crystal	space group	functional	reflectivity for light of wavelength 450 nm [%]	reflectivity for light of wavelength 550 nm [%]	reflectivity for light of wavelength 633 nm [%]	reflectivity for light of wavelength 650 nm [%]
Zr3AgGa3	C2/m	DFT-r2SCAN	42	45	50	51
Y4SiPS2	P2/m, no. 10	DFT-r2SCAN	29	30	32	32
ZnSc6S4	Cmcm	DFT-r2SCAN	38	47	58	58
SrRhAl2	Cmcm, no. 63	DFT-r2SCAN	38	49	61	62
MnFeRh4Ga2	P4/mmm, no. 123	DFT-r2SCAN	51	51	52	53
ScMnFeSi2	I-4m2, no. 119	DFT-r2SCAN	46	49	52	53
BaAlSi	P63/mmc, no. 194	DFT-r2SCAN	35	36	37	36
BaPd3Au9	C2/m	DFT-r2SCAN	48	50	55	55
CeU2O6	Immm, no. 71	r2SCAN+U	16	14	14	14
Zr5Ge2Te2	Cmce	DFT-r2SCAN	42	45	50	50
AuAsTeO6	P-31c	DFT-r2SCAN	11	15	14	14
SmOs4B4	P42/n	DFT-r2SCAN	47	48	48	47